DFT results

formula  symmetry  theory  remark  result
rocksalt LiCl  Fm-3m  PBE  -  conventional cell volume 136.1 Å³; number of formula units Z 4
Ca4N2BrI  R-3m  HSE06  -  unit cell volume (hexagonal axes) 518.6 Å³; number of formula units Z 3; volume per atom 21.61 Å³
Ag2CuAsSe4  C2  PET-MAD-S 1.6 (machine-learned potential)  -  unit cell volume 390.5 Å³; number of formula units Z 2
Ru2NbN2  R3m  PBE  doubtful: the cell's symmetry or starting geometry may have kept it from a lower structure  volume of the conventional unit cell (hexagonal axes, 15 atoms) 179.5 Å³; volume per atom 11.97 Å³